Calculated properties

The (0001) surface of WC-type NbN (P-6m2) (ending in half a plane of N over Nb) was studied in DFT (r2SCAN), where its average surface stress (fxx + fyy)/2 (positive in tension) equals -0.5 N/m.
Ta2Zn3Pt3 (Pmm2) (1 + 1 superlattice) was studied in hybrid DFT (HSE06), where its enthalpy of formation equals -0.44 eV per atom.